Computed values

## Ca3MgO4 (Cmmm)
r2SCAN meta-GGA results
volume: 12.7 Å3/atom

## L10 NbIr, W on the Nb site, with 4.17% tungsten
GGA-PBEsol results
density of electronic states g(E) within roughly 0.4 eV on either side of the Fermi level: 0.801 states/eV per atom

## BiMg2InO6 (R3)
r2SCAN meta-GGA results
root-mean-square displacement of Bi along one axis at 0 K: 0.026 Å
root-mean-square displacement of Mg along one axis at 0 K: 0.049 Å
root-mean-square displacement of In along one axis at 0 K: 0.032 Å
root-mean-square displacement of O along one axis at 0 K: 0.053 Å

## CsRbLiRhBr6 (P3m1)
GGA-PBEsol results
heat of formation: -1.37 eV/atom